TiCuGe2 in P4/nmm was studied in r²SCAN, where its unit cell volume (Z = 2) equals 118.9 Å³.